Simulation summary

* Cs2MgBr4 (#62): r2SCAN+rVV10 unit cell volume 1070 Å³, number of atoms in the cell 28
* Na4ZnP6O18·6H2O (#2): r²SCAN unit cell volume (Z = 1) 522.6 Å³, volume per atom 11.12 Å³
* NiCu3Al (#8): WC unit cell volume (10 atoms) 118.7 Å³
* Pb3Bi3InTe8 (#166): r2SCAN+rVV10 unit cell volume (hexagonal axes) 1549 Å³, number of atoms in the cell 45
* K2Cd(N3)4 (C2): r²SCAN unit cell volume 489.3 Å³, number of formula units Z 2
* Ti4Ta3CrN6 (C2/m): GGA-PBEsol unit cell volume (Z = 2) 299.0 Å³
* NiPdF4 (I41md): r2SCAN+U unit cell volume 301.7 Å³, number of atoms in the cell 24, volume per atom 12.57 Å³
* MgAl2HfN4 (#160): r²SCAN unit cell volume (hexagonal axes) 263.3 Å³, number of formula units Z 3
* CsKCdTe2 (#119): HSEsol unit cell volume 393.1 Å³, number of atoms in the cell 10
* C10H24CoN2O16S2 (#2): r2SCAN+U+rVV10 unit cell volume (Z = 1) 479.6 Å³
* LuZr5Ga4 (#83): r²SCAN unit cell volume 203.5 Å³, number of formula units Z 1
* Y2Rh2Zn (#71): MACE-MPA-0 (machine-learned potential) unit cell volume (Z = 2) 203.5 Å³